DFT results

With Boltzmann equation in r2SCAN, with O's mass set to 4, we obtain for kyanite (Al2SiO5) in P-1 (temperature: 300, mass of: O, mass: 4.0) a mean lattice thermal conductivity at 300 K by the Boltzmann equation in r2SCAN, with one element's mass changed of 42.09 W/(m K), a lattice thermal conductivity in its best direction at 300 K by the Boltzmann equation in r2SCAN, with one element's mass changed of 48.66 W/(m K), a lattice thermal conductivity in its worst direction at 300 K by the Boltzmann equation in r2SCAN, with one element's mass changed of 37.99 W/(m K), a ratio of the best direction's lattice thermal conductivity to the worst's at 300 K by the Boltzmann equation in r2SCAN, with one element's mass changed of 1.28, a mean lattice thermal conductivity with one isotope of each element at 300 K by the Boltzmann equation in r2SCAN, with one element's mass changed of 42.25 W/(m K) and a mean width of the phonons, as a share of their frequency, at 300 K by the Boltzmann equation in r2SCAN, with one element's mass changed of 0.76 %.
With Boltzmann equation in r2SCAN+rVV10, with K's mass set to 204.4, we obtain for orthorhombic potassium cadmium telluride (K2Cd3Te4) in Pnma (temperature: 300, mass of: K, mass: 204.4) a mean lattice thermal conductivity at 300 K by the Boltzmann equation in r2SCAN, with one element's mass changed of 0.37 W/(m K), a lattice thermal conductivity in its best direction at 300 K by the Boltzmann equation in r2SCAN, with one element's mass changed of 0.41 W/(m K), a lattice thermal conductivity in its worst direction at 300 K by the Boltzmann equation in r2SCAN, with one element's mass changed of 0.31 W/(m K), a ratio of the best direction's lattice thermal conductivity to the worst's at 300 K by the Boltzmann equation in r2SCAN, with one element's mass changed of 1.32, a mean lattice thermal conductivity with one isotope of each element at 300 K by the Boltzmann equation in r2SCAN, with one element's mass changed of 0.37 W/(m K) and a mean width of the phonons, as a share of their frequency, at 300 K by the Boltzmann equation in r2SCAN, with one element's mass changed of 4.50 %.
Calculations on hexagonal sodium tantalum niobium oxide (Na3TaNb2O6) in P-6m2 (temperature: 300, mass of: Ta, mass: 92.9) with Boltzmann equation in r2SCAN, with Ta's mass set to 92.9 yield a mean lattice thermal conductivity at 300 K by the Boltzmann equation in r2SCAN, with one element's mass changed of 28.34 W/(m K), a lattice thermal conductivity in its best direction at 300 K by the Boltzmann equation in r2SCAN, with one element's mass changed of 39.47 W/(m K), a lattice thermal conductivity in its worst direction at 300 K by the Boltzmann equation in r2SCAN, with one element's mass changed of 6.08 W/(m K), a ratio of the best direction's lattice thermal conductivity to the worst's at 300 K by the Boltzmann equation in r2SCAN, with one element's mass changed of 6.49, a mean lattice thermal conductivity with one isotope of each element at 300 K by the Boltzmann equation in r2SCAN, with one element's mass changed of 28.35 W/(m K) and a mean width of the phonons, as a share of their frequency, at 300 K by the Boltzmann equation in r2SCAN, with one element's mass changed of 0.92 %.